Computed values

HSE06+D3 gives monoclinic C₆H₉BrN₂Se₂ [No. 15] a volume of 12.3 Å³ per atom.